Calculated properties

At the N12 level, NiY3 [Cmcm, #63] shows a cell volume of 412.7 Å³ and a number of formula units Z of 4. According to r²SCAN, Au2GeLa2Pd4 [I4/mmm, #139] has a cell volume (Z = 2) of 365.9 Å³ and a volume per atom of 20.33 Å³. According to SevenNet-0 (machine-learned potential), OPb2Se [P4/nmm, #129] has a cell volume of 201.8 Å³ and a number of formula units Z of 2. According to r2SCAN+SOC, Cl3Cs2F3Pt [Fmm2, #42] has a cell volume (Z = 4) of 945.2 Å³ and a volume per atom of 26.26 Å³. At the rigid-ion Morse (force field) level, Al2O3 [R3m, #160] shows a cell volume (hexagonal axes, Z = 3) of 131.8 Å³. According to GAM, GaPt5 [Cmmm, #65] has a cell volume (12 atoms) of 186.6 Å³. According to r²SCAN, Ag has a cell volume of 69.21 Å³, a number of atoms in the cell of 4 and a volume per atom of 17.30 Å³. At the r²SCAN level, AgCa4Zn [I422, #97] shows a cell volume (Z = 2) of 372.7 Å³. At the HSE level, Cu3Au-type Pt3Ti shows a cell volume (4 atoms) of 59.75 Å³. According to PET-MAD-S 1.6 (machine-learned potential), C3GeSn4 [Amm2, #38] has a cell volume of 302.5 Å³ and a number of atoms in the cell of 16. According to r2SCAN+U, BiNiO3 [R3, #146] has a cell volume (hexagonal axes) of 369.3 Å³, a number of atoms in the cell of 30 and a volume per atom of 12.31 Å³. At the GGA-PBE level, InPd9 [P4/m, #83] shows a cell volume (10 atoms) of 157.4 Å³ and a volume per atom of 15.74 Å³. According to r²SCAN, AuInPd6 [P4/mmm, #123] has a cell volume (Z = 1) of 126.3 Å³. According to GGA-PBE, 1T-Se2Zr has a cell volume of 86.01 Å³, a number of atoms in the cell of 3 and a volume per atom of 28.67 Å³. According to r²SCAN, F6GaLiMg [P42nm, #102] has a cell volume (Z = 2) of 188.8 Å³ and a volume per atom of 10.49 Å³. At the r2SCAN+rVV10 level, AgAs5Si3 [P63mc, #186] shows a cell volume of 395.5 Å³ and a number of formula units Z of 2.